First-principles data

## SrMn2S4 in Fdd2
r2SCAN meta-GGA results
average on-site force constant of Sr: 78 N/m
average on-site force constant of Mn: 151 N/m
average on-site force constant of S: 111 N/m

## HfZrC2 in P4/mmm
r2SCAN meta-GGA results
average on-site force constant of Hf: 274 N/m
average on-site force constant of Zr: 292 N/m
average on-site force constant of C: 214 N/m